We ran PBEsol on sphalerite-type CdTe (+2.4% biaxial strain in the (001) plane) and found that its mean electron mass is 0.05 m_e. When unstrained CdTe (F-43m) is measured, the electron mass is 0.11 m_e (298 K).
We ran r2SCAN on LuCuAs2 (P4/nmm) and found that its net moment is 0.00 μB/atom.